According to an independent-particle absorption spectrum (r2SCAN, shifted to HSE06's gap), BeCdS<sub>2</sub> (space group Pna2<sub>1</sub>, No. 33) (gap: HSE06, wavelength: 589, thickness: 500) has a computed height of the onset of absorption above the band gap of 0.07 eV, a refractive index at 589 nm of 2.38 and a birefringence at 589 nm of 0.059.